filled skutterudite CeFe4P12, temp. 600 K; DFT (r2SCAN); isotopically pure lattice thermal conductivity 9.8 W/(m K); isochoric heat capacity 2.86 MJ/(m³ K); heat capacity weighted anharmonic linewidth percent of frequency 0.69; cubic forces at classical thermal displacements percent of harmonic 17